Ca₄As₂ClI (space group C2/m)
functional: r2SCAN
unit cell volume: 462.1 Å³
number of formula units Z: 2
volume per atom: 28.88 Å³

V₂TaIr (space group P4₂/mmc)
functional: PET-MAD-S 1.6 (machine-learned potential)
cell volume V: 118.8 Å³
number of atoms in the cell: 8

WMoTe₄ (space group Pmmn)
functional: rev-vdW-DF2
conventional cell volume: 305.0 Å³
number of atoms in the cell: 12

Na₂CdCl₄ (space group Pbam)
functional: PBE+D3
volume of the unit cell: 334.1 Å³
number of atoms in the cell: 14

LiMgInO3 (space group Imm2)
functional: r2SCAN
unit-cell volume: 122.8 Å³
number of formula units Z: 2

SiGe (space group R3)
functional: PET-MAD-S 1.6 (machine-learned potential)
unit cell volume (hexagonal axes): 466.1 Å³
number of atoms in the cell: 24

Sc₃CuNi₂ (space group P4/mmm)
functional: r²SCAN+rVV10
volume of the unit cell: 95.20 Å³
number of formula units Z: 1
volume per atom: 15.87 Å³

platinum (Pt) (space group R-3m)
functional: PET-OMat-S (machine-learned potential)
volume of the unit cell (hexagonal axes): 141.1 Å³
number of atoms in the cell: 9
volume per atom: 15.68 Å³

RuCoNi (space group P2₁/m)
functional: PET-OMat-S (machine-learned potential)
cell volume V: 71.09 Å³
number of atoms in the cell: 6

2H alpha-indium(III) selenide
functional: r²SCAN+rVV10
conventional cell volume (10 atoms): 274.6 Å³

Sn3SSe5 (space group Cm)
functional: r²SCAN+D3(BJ)
cell volume V: 463.8 Å³
number of atoms in the cell: 18
volume per atom: 25.77 Å³

LaRu₂AsN (space group Cmcm)
functional: r2SCAN
conventional cell volume (Z = 4): 323.4 Å³

Si₃Ge₃N₈ (space group R-3m)
functional: MACE-MPA-0 (machine-learned potential)
unit cell volume (hexagonal axes): 386.8 Å³
number of formula units Z: 3

MgIn₇La₄Pt₂Li₂ (space group P1)
functional: MACE-MPA-0 (machine-learned potential)
unit cell volume: 389.3 Å³
number of atoms in the cell: 16
volume per atom: 24.33 Å³

LiIn₃GaP₃TeS (space group P2)
functional: r²SCAN+rVV10
unit cell volume (20 atoms): 496.0 Å³

CdZn₅S₅Se (space group P3m1)
functional: LDA
conventional cell volume (12 atoms): 243.5 Å³

Ti₂CoPd₂Si₄ (space group P-3m1)
functional: HISS
cell volume V (Z = 1): 136.0 Å³
volume per atom: 15.11 Å³

Pb₄S₃Te (space group C2/m)
functional: MACE-MPA-0 (machine-learned potential)
conventional cell volume (16 atoms): 467.9 Å³
volume per atom: 29.25 Å³

C₂₄H₃₀N₂O₆ (space group P1)
functional: r²SCAN+rVV10
unit cell volume: 546.2 Å³
number of formula units Z: 1

Sr2CoTeO6 (space group P21/c)
functional: HSE06
unit cell volume (20 atoms): 251.4 Å³

Sn₃Si (space group P3m1)
functional: PBE
unit cell volume: 128.7 Å³
number of formula units Z: 1

Pr2O3 (space group P-3m1)
functional: PBEsol
volume of the conventional unit cell (5 atoms): 72.50 Å³

Cs₂MgPbCl₆ (space group Fm-3m)
functional: r2SCAN
unit-cell volume: 1226 Å³
number of atoms in the cell: 40

CuAgIn₂Sb₂S₈ (space group Imm2)
functional: HSE06
unit-cell volume: 622.8 Å³
number of formula units Z: 2

TiPtZn₂ (space group P2₁/m)
functional: r2SCAN
unit-cell volume: 118.4 Å³
number of formula units Z: 2
volume per atom: 14.80 Å³

CsRbSn₄ (space group F-43m)
functional: r2SCAN
cell volume: 810.5 Å³
number of formula units Z: 4

Fe₆O₁₁H₄ (space group C2)
functional: r²SCAN+U+rVV10
cell volume: 1119 Å³
number of atoms in the cell: 126

Ca₃AsP (space group R-3)
functional: r²SCAN+rVV10
unit cell volume (hexagonal axes): 891.3 Å³
number of atoms in the cell: 30
volume per atom: 29.71 Å³

MoIr₃ (space group Pm-3m)
functional: PBE
unit cell volume: 58.72 Å³
number of atoms in the cell: 4

In₂Ga₂SSe₃ (space group P3m1)
functional: r²SCAN+D4
unit cell volume: 211.7 Å³
number of atoms in the cell: 8

B2 WMo
functional: r2SCAN
volume of the conventional unit cell: 31.41 Å³
number of atoms in the cell: 2

LaOsSi₃ (space group Fmm2)
functional: r²SCAN+SOC
volume of the conventional unit cell: 367.0 Å³
number of atoms in the cell: 20
volume per atom: 18.35 Å³